| formula | space group | theory | incompressibility [GPa] |
|---|---|---|---|
| tetragonal AgK2 | I4/mcm | DFT (r2SCAN) | 11 |
| tetragonal Al5HfMg2 | I4/mmm | DFT (r2SCAN) | 84 |
| Ni5SnAs | P4/mmm | DFT (r2SCAN) | 179 |
| BaSrMg4As4 | C2/m | DFT (PBEsol) | 50 |
| Nb5Si3 | I4/mcm | DFT (r2SCAN) | 201 |
| Gd5Ge3O | P63/mcm | DFT (r2SCAN) | 85 |
| cubic ZnRu2Nb | Fm-3m | MACE-MPA-0 (machine-learned potential) | 231 |
| orthorhombic Zn3Y | Pmmn | DFT (r2SCAN) | 80 |